MnAl2Ga in P63/mmc, +−+− spin arrangement by LDA (remark: doubtful: it includes the strain energy of another functional's geometry) → energy difference ΔE with respect to the FM-initialised solution 17.77 meV per Mn atom